Calculated properties

Calculations on ZnSe (110) covered by Nb (110) with r²SCAN+rVV10 yield a shortest distance across the interface of 2.64 angstrom and an interface dipole potential of 0.449 eV.
With r²SCAN+rVV10, we obtain for P21/m Pt6Si5(001) on P63/mmc SrAgP(10-10) a shortest distance across the interface of 2.30 angstrom and an interface dipole potential of 1.50 eV.
With r²SCAN+rVV10, we obtain for YOF (0001) covered by FePt (001) a shortest distance across the interface of 2.16 angstrom and an interface dipole potential of 1.17 eV.
With r²SCAN+rVV10, we obtain for Si3Ge (210) [diamond structure (310)] covered by Tl (10-10) a shortest distance across the interface of 2.78 angstrom and an interface dipole potential of -1.24 eV.
Calculations on RbIO3 (11-20) covered by Pd2Ge (11-21) with r²SCAN+rVV10 yield a shortest distance across the interface of 2.04 angstrom and an interface dipole potential of 1.12 eV.